Simulation summary

Compound & Symmetry & Case & Functional & Trap level E_t − E_v (0/1+) [eV] & Trap depth E_c − E_t (0/1+) [eV] \\
\hline
ordered AgAlTe0.5Se1.5 & C2, monoclinic & Sr incorporated on the Ag sublattice (SrAg) & DFT-HSE06 & 2.16 & 0.03 \\